Within r2SCAN, a configurationally random alloy of Nb3Te0.5Sb0.5 in Pm-3n, #223 is found to have a mean nearest neighbour distances (Nb–Te) of 2.95 Å and a mean nearest neighbour distances (Nb–Sb) of 2.95 Å.